orthorhombic Ca₂(SO₃)₂·H₂O (#60) by r2SCAN -> average Bader charge of Ca 1.67 e, average Bader charge of H 0.60 e, average Bader charge of S 2.64 e, average Bader charge of O -1.41 e
YMgPd4In2 (R-3m) by r2SCAN -> average Bader charge of Y 1.72 e, average Bader charge of Mg 1.61 e, average Bader charge of Pd -0.99 e, average Bader charge of In 0.32 e
Ta6PtAl (Pm-3) by r2SCAN -> average Bader charge of Ta 0.33 e, average Bader charge of Pt -2.19 e, average Bader charge of Al 0.22 e
orthorhombic Sr₃GaAlSi₂ (#44) by r2SCAN -> average Bader charge of Sr 1.33 e, average Bader charge of Ga -1.07 e, average Bader charge of Al 0.92 e, average Bader charge of Si -1.92 e
tetragonal Y₂NbIr₄Ge₃ (#115) by r2SCAN -> average Bader charge of Y 1.81 e, average Bader charge of Nb 1.25 e, average Bader charge of Ir -1.32 e, average Bader charge of Ge 0.14 e
rhombohedral Ag₆InCl₁₂ (#148) by r²SCAN+rVV10 -> average Bader charge of Ag 0.76 e, average Bader charge of In 1.75 e, average Bader charge of Cl -0.52 e
orthorhombic Li₅NpN₄ (#71) by r2SCAN -> average Bader charge of Li 0.87 e, average Bader charge of Np 2.27 e, average Bader charge of N -1.65 e
orthorhombic Y₁₂Co₅Sn (#71) by r2SCAN -> average Bader charge of Co -2.09 e, average Bader charge of Sn -2.39 e
orthorhombic CaMgF₄ (#36) by r2SCAN -> average Bader charge of Ca 1.72 e, average Bader charge of Mg 1.79 e, average Bader charge of F -0.88 e
hexagonal Ag₂SnV₃S₆ (#189) by r2SCAN -> average Bader charge of Ag 0.17 e, average Bader charge of Sn 0.55 e, average Bader charge of V 1.43 e, average Bader charge of S -0.87 e
SeO2 (P41212) by r2SCAN -> average Bader charge of Se 2.11 e, average Bader charge of O -1.05 e
trigonal FrKNaBi (#164) by r²SCAN+rVV10 -> average Bader charge of Fr 0.59 e, average Bader charge of K 0.70 e, average Bader charge of Na 0.74 e, average Bader charge of Bi -2.03 e
orthorhombic K₂PtO₂ (#71) by r2SCAN -> average Bader charge of K 0.81 e, average Bader charge of Pt 0.61 e, average Bader charge of O -1.11 e
tetragonal Sr₂Cr₃As₂O₂ (#139) by r2SCAN -> average Bader charge of Sr 1.49 e, average Bader charge of Cr 0.94 e, average Bader charge of As -1.48 e, average Bader charge of O -1.42 e
C6H20Cl2N4O4S (C2/c) by r²SCAN+rVV10 -> average Bader charge of C 0.26 e, average Bader charge of H 0.19 e, average Bader charge of O -1.44 e, average Bader charge of N -0.75 e, average Bader charge of S 4.04 e, average Bader charge of Cl -0.27 e
orthorhombic CsScAmSe₅ (#63) by r²SCAN+rVV10 -> average Bader charge of Cs 0.80 e, average Bader charge of Sc 1.80 e, average Bader charge of Am 1.66 e, average Bader charge of Se -0.85 e
triclinic Zr₄Ni₂H₉ (#2) by r2SCAN -> average Bader charge of Zr 1.71 e, average Bader charge of Ni -0.58 e, average Bader charge of H -0.63 e
linarite (PbCu(SO₄)(OH)₂) by r²SCAN+U+rVV10 -> average Bader charge of Pb 1.54 e, average Bader charge of Cu 1.25 e, average Bader charge of H 0.63 e, average Bader charge of S 4.05 e, average Bader charge of O -1.35 e
monoclinic Rb₂AuI₈ (#12) by r²SCAN+rVV10 -> average Bader charge of Rb 0.84 e, average Bader charge of Au 0.13 e, average Bader charge of I -0.23 e
CsRbAg2I4 (I222) by r²SCAN+rVV10 -> average Bader charge of Cs 0.80 e, average Bader charge of Rb 0.84 e, average Bader charge of Ag 0.28 e, average Bader charge of I -0.55 e
monoclinic Ag₈Au₂Ga (#12) by r2SCAN -> average Bader charge of Ag 0.04 e, average Bader charge of Au -0.31 e, average Bader charge of Ga 0.28 e
tetragonal ScHfRhGa (#99) by r2SCAN -> average Bader charge of Sc 1.50 e, average Bader charge of Hf 1.42 e, average Bader charge of Rh -1.74 e, average Bader charge of Ga -1.19 e
triclinic KZn(HPO₄)(H₂PO₄)·H₂O (#2) by r2SCAN -> average Bader charge of K 0.91 e, average Bader charge of Zn 1.41 e, average Bader charge of H 0.65 e, average Bader charge of P 3.88 e, average Bader charge of O -1.48 e
ScAgSn2 (P4/mmm) by r2SCAN -> average Bader charge of Sc 1.44 e, average Bader charge of Ag -0.44 e, average Bader charge of Sn -0.50 e